{"formula": "Mn₂FeGe₅ (manganese iron germanide)", "sg": "P-4n2", "case": "at 600 K", "xc": "r²SCAN", "cutoff frequency for 50% of the phonon heat transport in 100 nm grains [1/cm]": 52, "cutoff frequency for 90% of the phonon heat transport in 100 nm grains [1/cm]": 220}
{"formula": "CaMnSbO₆", "sg": "P-31c", "case": "at 300 K", "xc": "r²SCAN+U", "cutoff frequency for 50% of the phonon heat transport in 100 nm grains [1/cm]": 82, "cutoff frequency for 90% of the phonon heat transport in 100 nm grains [1/cm]": 168}
{"formula": "CaZnAsF", "sg": "P4/nmm", "case": "at 300 K", "xc": "r²SCAN", "cutoff frequency for 50% of the phonon heat transport in 100 nm grains [1/cm]": 84, "cutoff frequency for 90% of the phonon heat transport in 100 nm grains [1/cm]": 249}
{"formula": "Hg₂BeTe₃ (mercury beryllium telluride)", "sg": "Cmc2₁", "case": "at 300 K", "xc": "r²SCAN+rVV10", "cutoff frequency for 50% of the phonon heat transport in 100 nm grains [1/cm]": 23, "cutoff frequency for 90% of the phonon heat transport in 100 nm grains [1/cm]": 87}